Computed values

[r²SCAN+rVV10] Ca3MgCl8 (C2/m): unit cell volume = 628.3 Å³, number of formula units Z = 2
[r2SCAN] ZrCoPdZn (F-43m): unit cell volume = 244.5 Å³, number of atoms in the cell = 16